Simulation summary

PET-MAD-S 1.6 (machine-learned potential) gives Ca2SeS2 (C2/m) a unit-cell volume of 240.0 Å³ and a number of atoms in the cell of 10.

DFT (r2SCAN) gives Li2CaPH (Cmcm) a unit-cell volume of 297.7 Å³ and a number of formula units Z of 4.

r²SCAN+rVV10 gives GdSeI (Pmmn) a unit-cell volume of 215.6 Å³ and a number of formula units Z of 2.

DFT-PBEsol predicts that ZnAg2Br4 (Fd-3m) has a unit-cell volume of 1427 Å³ and a number of atoms in the cell of 56.

PBE0 gives sulvanite copper niobium selenide (P-43m) a unit-cell volume (8 atoms) of 188.6 Å³ and a volume per atom of 23.57 Å³.

r²SCAN+SOC gives Cu2Zr3 (I4/mmm) a unit-cell volume of 184.6 Å³ and a number of atoms in the cell of 10.

DFT-PBEsol gives InLaS2 (Amm2) a unit-cell volume (8 atoms) of 183.1 Å³.

DFT (r2SCAN) gives RbCdYBr6 (P312) a unit-cell volume of 343.0 Å³ and a number of atoms in the cell of 9.

DFT (LDA) gives Fe2CeSi2 (I4/mmm) a unit-cell volume (Z = 2) of 145.3 Å³.

DFT-PBEsol predicts that Ag4TeSe3S4 (P1) has a unit-cell volume of 271.6 Å³ and a number of formula units Z of 1.

MACE-MPA-0 (machine-learned potential) predicts that Al2In2P3As (Pmm2) has a unit-cell volume of 192.9 Å³, a number of atoms in the cell of 8 and a volume per atom of 24.11 Å³.

DFT-PBEsol gives wurtzite magnesium sulfide a unit-cell volume (Z = 2) of 90.09 Å³.

DFT (r2SCAN) predicts that LiN (I-4m2) has a unit-cell volume (16 atoms) of 154.1 Å³.

vdW-DF-C09 gives TaBaP2 (R-3m) a unit-cell volume (hexagonal axes, 12 atoms) of 262.6 Å³ and a volume per atom of 21.88 Å³.

DFT (LDA) gives PbSnSSe (P3m1) a unit-cell volume (4 atoms) of 105.0 Å³ and a volume per atom of 26.25 Å³.

DFT (r2SCAN) gives CoCrGe (Pnma) a unit-cell volume of 156.6 Å³, a number of atoms in the cell of 12 and a volume per atom of 13.05 Å³.

DFT (r2SCAN) predicts that SrCd2S3 (Immm) has a unit-cell volume of 271.9 Å³ and a number of formula units Z of 2.

DFT (r2SCAN) predicts that Ga3Cu2Ta (P4/mmm) has a unit-cell volume (6 atoms) of 86.43 Å³ and a volume per atom of 14.41 Å³.

DFT-PBEsol gives Al2Ga2NP3 (P3m1) a unit-cell volume (8 atoms) of 141.4 Å³ and a volume per atom of 17.67 Å³.

DFT-PBEsol predicts that yttrium orthoaluminate (YAlO3) (R3m) has a unit-cell volume (hexagonal axes) of 364.0 Å³ and a number of formula units Z of 6.

DFT (r2SCAN) predicts that YFe5 (F-43m) has a unit-cell volume (24 atoms) of 346.6 Å³.

DFT (r2SCAN) gives Cu2Pd7 (C2/m) a unit-cell volume of 256.0 Å³ and a number of atoms in the cell of 18.

DFT-PBEsol gives AuCu2La (Cmcm) a unit-cell volume of 311.7 Å³, a number of atoms in the cell of 16 and a volume per atom of 19.48 Å³.

DFT (r2SCAN) predicts that Ir4Ni (I4/m) has a unit-cell volume of 135.8 Å³ and a number of formula units Z of 2.